First-principles data

formula, space group, case, theory, remark, result
Hf5C4N, Immm, dilute Cu solute, DFT-r2SCAN, it replaces C; with a chemical potential of -1.92 eV for the replaced atom, E_sol relative to the pure solute element 2.07 eV
EuOI, P4/nmm, dilute Si solute, r²SCAN+rVV10, it replaces Eu; with a chemical potential of -5.3 eV for the replaced atom, E_sol relative to the pure solute element -3.87 eV
CrB-type TaB, -, single silicon impurity atom, DFT-r2SCAN, it replaces B; with a chemical potential of -1.6 eV for the replaced atom, E_sol relative to the pure solute element 0.26 eV
CuAu-I-type MnIr, -, single silver impurity atom, DFT-r2SCAN, it replaces Ir; with a chemical potential of -0.66 eV for the replaced atom, E_sol relative to the pure solute element 0.71 eV
MoTe2, P21/m, dilute La solute, r²SCAN+rVV10, it replaces Mo; with a chemical potential of -0.87 eV for the replaced atom, E_sol relative to the pure solute element -1.50 eV
NbRuP, Pnma, single bismuth impurity atom, DFT-r2SCAN, it replaces P; with a chemical potential of -2.17 eV for the replaced atom, E_sol relative to the pure solute element 2.79 eV
B27 TiSi, -, single palladium impurity atom, DFT-r2SCAN, it replaces Ti; with a chemical potential of -1.54 eV for the replaced atom, E_sol relative to the pure solute element 0.43 eV
hexagonal Sb₂Te, P3̄m1, single aluminum impurity atom, r²SCAN+rVV10, it replaces Sb; with a chemical potential of 0.0 eV for the replaced atom, E_sol relative to the pure solute element -0.59 eV
Co2AlSi2, P-3m1, dilute Sb solute, DFT-r2SCAN, it replaces Si; with a chemical potential of -0.2 eV for the replaced atom, E_sol relative to the pure solute element 1.55 eV
Co2FeAl, Fm-3m, dilute Mo solute, DFT-r2SCAN, it replaces Fe; with a chemical potential of -0.5 eV for the replaced atom, E_sol relative to the pure solute element 0.37 eV
ScZrN₂, P4/mmm, single rhodium impurity atom, DFT-r2SCAN, it replaces Sc; with a chemical potential of -3.49 eV for the replaced atom, E_sol relative to the pure solute element 1.82 eV
AlB₂, P6/mmm, single cobalt impurity atom, DFT-r2SCAN, it replaces Al; with a chemical potential of 0.0 eV for the replaced atom, E_sol relative to the pure solute element -0.09 eV
Ni20Ga3B6, Fm-3m, dilute Te solute, DFT-r2SCAN, it replaces Ga; with a chemical potential of -1.01 eV for the replaced atom, E_sol relative to the pure solute element 0.54 eV
4H-Ag, P6₃/mmc, single phosphorus impurity atom, DFT-r2SCAN, it replaces Ag, E_sol relative to the pure solute element 0.68 eV; ΔH_sol at saturation 0.75 eV; solute relaxation volume -1.6 Å³ per solute atom
Gd₂BiO₂, I4/mmm, single cobalt impurity atom, DFT-r2SCAN, it replaces Bi; with a chemical potential of -1.4 eV for the replaced atom, E_sol relative to the pure solute element 1.56 eV
Hf₆CO, P3̄1c, single tellurium impurity atom, DFT-r2SCAN, it replaces Hf; with a chemical potential of -0.06 eV for the replaced atom, E_sol relative to the pure solute element 1.76 eV
L12 YTl₃, -, single zinc impurity atom, DFT-r2SCAN, it replaces Tl; with a chemical potential of -0.07 eV for the replaced atom, E_sol relative to the pure solute element 0.18 eV
antiperovskite Mn3SnN, Pm-3m, dilute S solute, DFT-r2SCAN, it replaces N; with a chemical potential of -1.43 eV for the replaced atom, E_sol relative to the pure solute element -0.50 eV
Tm₆Cu₁₆Al₇, Fm3̄m, single silicon impurity atom, DFT-r2SCAN, it replaces Al; with a chemical potential of -0.89 eV for the replaced atom, E_sol relative to the pure solute element -1.15 eV
CoNi₃Si₄, P2₁/m, single sulfur impurity atom, DFT-r2SCAN, it replaces Si; with a chemical potential of -0.31 eV for the replaced atom, E_sol relative to the pure solute element 0.44 eV
Y2C electride, R-3m, dilute Si solute, r²SCAN+rVV10, it replaces C; with a chemical potential of -1.28 eV for the replaced atom, E_sol relative to the pure solute element -0.41 eV
Zr₂Ga₃, Fdd2, single bismuth impurity atom, DFT-r2SCAN, it replaces Ga; with a chemical potential of -0.53 eV for the replaced atom, E_sol relative to the pure solute element 0.80 eV
Cu, Fm3̄m, single lanthanum impurity atom, DFT-r2SCAN, it replaces Cu, E_sol relative to the pure solute element 2.29 eV; ΔH_sol at saturation 3.36 eV; solute relaxation volume 22.0 Å³ per solute atom; vacancy–solute binding energy at the most strongly binding neighbor site 1.58 eV
hcp Er, -, single silicon impurity atom, DFT-r2SCAN, it replaces Er, E_sol relative to the pure solute element -0.21 eV; ΔH_sol at saturation 1.87 eV; solute relaxation volume -29.9 Å³ per solute atom